{"formula": "CuCl-IV", "xc": "r2SCAN+SOC", "remark": "The undoped crystal's own electrons and holes change the coefficient by 10 μV/K or more up to 10¹⁸ per cm³ at 600 K and up to 10¹⁹ at 900 K, and the second set's often at heavier doping and lower temperature too. Those values, of which some even have their sign reversed, hang on the gap, and on giving electrons and holes the same relaxation time. r2SCAN usually makes a gap too narrow. HSE06 gives these bands a gap of 2.13 eV", "intrinsic thermopower at 600 K [uV/K]": -590, "intrinsic thermopower at 900 K [uV/K]": -401}
{"formula": "ErHCl", "sg": "R-3m", "xc": "DFT-HSE06", "undoped a-axis Seebeck coefficient at room temperature [uV/K]": -21, "undoped a-axis Seebeck coefficient at 600 K [uV/K]": -29, "undoped a-axis Seebeck coefficient at 900 K [uV/K]": -32, "Sc (undoped, 300 K) [uV/K]": -51, "Sc (undoped, 600 K) [uV/K]": -89, "Sc (undoped, 900 K) [uV/K]": -112}
{"formula": "HfAuGa", "sg": "P-6m2", "xc": "r2SCAN+SOC", "remark": "The undoped crystal's own electrons and holes change the coefficient by 10 μV/K or more up to 10²¹ per cm³ at 300 K, up to 10²¹ at 600 K and up to 10²¹ at 900 K, and the second set's often at heavier doping and lower temperature too. Those values, of which some even have their sign reversed, hang on the overlap, and on giving electrons and holes the same relaxation time. HSE06 gives these bands no gap", "undoped a-axis Seebeck coefficient at room temperature [uV/K]": -5, "undoped a-axis Seebeck coefficient at 600 K [uV/K]": 0, "undoped a-axis Seebeck coefficient at 900 K [uV/K]": 8, "Sc (undoped, 300 K) [uV/K]": -49, "Sc (undoped, 600 K) [uV/K]": -70, "Sc (undoped, 900 K) [uV/K]": -80}
{"formula": "PdAg2S", "sg": "Cmcm", "xc": "r2SCAN+SOC", "remark": "The undoped crystal's own electrons and holes change the coefficient by 10 μV/K or more up to 10²¹ per cm³ at 300 K, up to 10²¹ at 600 K and up to 10²¹ at 900 K, and the second set's often at heavier doping and lower temperature too. Those values, of which some even have their sign reversed, hang on the overlap, and on giving electrons and holes the same relaxation time. r2SCAN can close a real gap. HSE06 gives these bands no gap", "Sc (undoped, 300 K) [uV/K]": 0, "Sc (undoped, 600 K) [uV/K]": -1, "Sc (undoped, 900 K) [uV/K]": -2}
{"formula": "SrIr2B2", "sg": "Fddd, orthorhombic", "xc": "r2SCAN+SOC", "remark": "The undoped crystal's own electrons and holes change the coefficient by 10 μV/K or more up to 10²¹ per cm³ at 300 K, up to 10²¹ at 600 K and up to 10²¹ at 900 K, and the second set's often at heavier doping and lower temperature too. Those values hang on the overlap, and on giving electrons and holes the same relaxation time. r2SCAN can close a real gap. HSE06 gives these bands no gap", "undoped a-axis Seebeck coefficient at room temperature [uV/K]": -11, "undoped a-axis Seebeck coefficient at 600 K [uV/K]": -22, "undoped a-axis Seebeck coefficient at 900 K [uV/K]": -36, "undoped b-axis Seebeck coefficient at room temperature [uV/K]": 19, "undoped b-axis Seebeck coefficient at 600 K [uV/K]": 36, "undoped b-axis Seebeck coefficient at 900 K [uV/K]": 45}
{"formula": "AuSn2As3", "sg": "Cc, monoclinic", "xc": "r2SCAN+SOC", "remark": "The undoped crystal's own electrons and holes change the coefficient by 10 μV/K or more up to 10²⁰ per cm³ at 300 K, up to 10²⁰ at 600 K and up to 10²¹ at 900 K, and the second set's often at heavier doping and lower temperature too. Those values, of which some even have their sign reversed, hang on the overlap, and on giving electrons and holes the same relaxation time. r2SCAN can close a real gap. HSE06 gives these bands no gap", "thermopower S (undoped, best-conducting direction, 300 K) [uV/K]": 1, "thermopower S (undoped, best-conducting direction, 600 K) [uV/K]": -5, "thermopower S (undoped, best-conducting direction, 900 K) [uV/K]": -13, "Seebeck coeff. (intrinsic, 2nd most conductive direction, 300 K) [uV/K]": -23, "Seebeck coeff. (intrinsic, 2nd most conductive direction, 600 K) [uV/K]": -44, "Seebeck coeff. (intrinsic, 2nd most conductive direction, 900 K) [uV/K]": -56}
{"formula": "Ag2Te", "sg": "P212121", "xc": "r2SCAN+SOC", "remark": "The undoped crystal's own electrons and holes change the coefficient by 10 μV/K or more up to 10²⁰ per cm³ at 300 K, up to 10²⁰ at 600 K and up to 10²⁰ at 900 K, and the second set's often at heavier doping and lower temperature too. Those values, of which some even have their sign reversed, hang on the overlap, and on giving electrons and holes the same relaxation time. r2SCAN can close a real gap. HSE06 gives these bands no gap", "intrinsic thermopower at room temperature [uV/K]": 2, "intrinsic thermopower at 600 K [uV/K]": -6, "intrinsic thermopower at 900 K [uV/K]": -12}
{"formula": "CuAlGeTe4", "sg": "I-4", "xc": "HSE06+SOC", "undoped a-axis Seebeck coefficient at room temperature [uV/K]": 226, "undoped a-axis Seebeck coefficient at 600 K [uV/K]": 67, "undoped a-axis Seebeck coefficient at 900 K [uV/K]": 51, "Sc (undoped, 300 K) [uV/K]": -288, "Sc (undoped, 600 K) [uV/K]": -138, "Sc (undoped, 900 K) [uV/K]": -74}